When Al4CO4 [Cmc21] is calculated with TPSS, the cell volume V is 453.0 Å³, the number of formula units Z is 4 and the volume per atom is 12.58 Å³.

When H48Mn8Na7PdSr8 [P1] is calculated with r²SCAN, the cell volume V is 812.9 Å³ and the number of formula units Z is 1.

We ran r²SCAN on MnCoNiAu6 [Cm] and found that its cell volume V is 286.7 Å³ and its number of formula units Z is 2.

We ran GGA-PBE on N3TiZr2 [P2/m] and found that its cell volume V (12 atoms) is 136.6 Å³.

When arsenic triselenide (As2Se3) [Pnma] is calculated with rVV10, the cell volume V (20 atoms) is 515.1 Å³.

We ran r2SCAN+rVV10 on HfSb3Sc2 [I4/mmm] and found that its cell volume V (Z = 2) is 295.9 Å³.

When HgHfBr6 [R-3] is calculated with GGA-PBEsol, the cell volume V (hexagonal axes) is 701.0 Å³ and the number of atoms in the cell is 24.

When Cl12NbRb4Sb [P4/mmm] is calculated with r2SCAN+rVV10, the cell volume V (18 atoms) is 512.1 Å³ and the volume per atom is 28.45 Å³.

When AsBe2CaP [I4mm] is calculated with TM, the cell volume V is 161.1 Å³ and the number of formula units Z is 2.

We ran GGA-PBEsol on Au3PdSn6 [P3m1] and found that its cell volume V is 231.0 Å³ and its number of atoms in the cell is 10.

We ran HSEsol on PtB [P4/nmm] and found that its cell volume V (4 atoms) is 44.84 Å³ and its volume per atom is 11.21 Å³.

We ran GGA-PBEsol on ordered Cd0.5Zn0.5Se [Pmc21] and found that its cell volume V is 200.3 Å³ and its number of atoms in the cell is 8.